Simulation summary

AgLuSi (P-62m, hexagonal) / r2SCAN / average interband ε₂ between 800 and 2500 nm 21